DFT results

Ruddlesden-Popper BaLa₂Fe₂O₇ / r²SCAN+U and HSE06 / ν of the strongest IR band 309 cm^-1 / integrated molar absorption coefficient of the strongest IR band 4268 km/mol / summed IR intensity ΣI_IR 12453 km/mol / ωLO,max 655 cm^-1
orthorhombic holmium manganite / r²SCAN+U / me* 1.60 m_0
Nb₆Cr₂Sn (space group Imm2, no. 44), biaxial ε∥ = +3%, (001) plane / PET-MAD-S 1.6 (machine-learned potential) / average volume per atom 17.5 Å3/atom
CoTiSe₄ (space group P2/m, no. 10) / r²SCAN+rVV10 / imaginary part of the interband dielectric function at 3 eV 10 / imaginary part of the interband dielectric function at 5 eV 5.9
NiAuZn (space group Cm, no. 8) / DFT (r2SCAN) / lightness (L*) 79 / a* coordinate in CIELAB color space 3 / colour coordinate b* 0.00 / C* 3
NaZn₄As₃ (space group R3̄m, no. 166), holes / HSE06 with spin–orbit coupling / thermopower at 900 K for a doping level of 1e+18 cm⁻³ -78 μV/K / thermopower at 900 K for a doping level of 1e+19 cm⁻³ 338 μV/K / thermopower at 900 K for a doping level of 1e+20 cm⁻³ 208 μV/K / thermopower at 900 K for a doping level of 1e+21 cm⁻³ 85 μV/K
Cs₂Au₂Se₃ (space group C2/c, no. 15) / r²SCAN+rVV10 / slope of Eg versus pressure -91.5 meV/GPa / calculated dE_g/d ln V 1.47 eV / calculated slope of the minimum direct gap vs. ln(V/V0) 1.21 eV / bulk modulus (K) 16.1 GPa
ordered Ga₀.₅Al₀.₅Sb (space group P4̄m2, no. 115), T = 300 K / r²SCAN+rVV10 / κ_lat (a axis) 43 W/(m K) / b-direction phonon thermal conductivity kph 43 W/(m K) / LTC along the c-axis 38 W/(m K)
PuCdSb₂ (space group P4/nmm, no. 129) / r²SCAN+rVV10 / Vzz(Cd) -3.25 ×10²¹ V/m² / η of the EFG at Cd 0.00
K4Fe2O5 (space group P21/c), at 300 K / r²SCAN+U / median free path of the heat carriers 15 nm / thermal-conductivity-weighted median phonon group velocity 2.5 km/s / κ-weighted median phonon relaxation time 5.4 ps
Cu₅Au₆In (space group P2/m, no. 10) / DFT (r2SCAN) / imaginary part of the interband dielectric function at 0.5 eV 86 / imaginary part of the interband dielectric function at 0.75 eV 29 / imaginary part of the interband dielectric function at 1 eV 11 / imaginary part of the interband dielectric function at 1.25 eV 5.6 / imaginary part of the interband dielectric function at 1.5 eV 3.4 / imaginary part of the interband dielectric function at 2 eV 4.7
ScZr4 (space group I4/m) / DFT (r2SCAN) / calculated bandgap 0.00 eV
Nb₃Cr₃C₂N₄ (space group P3m1, no. 156) / TPSS / density of states within about 0.4 eV of the Fermi energy 0.500 states/eV per atom / spin polarization near the Fermi level 31.76 % / largest local spin magnetic moment μ_spin 2.706 μB
Ru4Pd5 (space group I4/mmm) / r²SCAN+rVV10 / average volume per atom 14.1 Å3/atom
Pu₂Ni₂Sn (100) (space group P4/mbm, no. 127), film thickness 3.5 Å / DFT (PBEsol) (remark: not the ground state) / density of states within about 0.2 eV of the Fermi energy 4.258 states/eV per atom / spin polarization near the Fermi level 85.39 %
Tl₂US₂F₂ (space group C2/m, no. 12) / r²SCAN+rVV10 / hull distance 110 meV per atom / cohesion energy 4.60 eV/atom / calculated density 7.41 g/cm3 / ΔEf with SOC -1.899 eV/atom